DFT results

Task: estimate the a thermal average over PBEsol's bands (fitted to HSE06's) result for hexagonal Li3Sb (P63/mmc) (carriers: electrons).
Answer: electron conductivity mass m*_c from the HSE06 band structure 0.291 m_e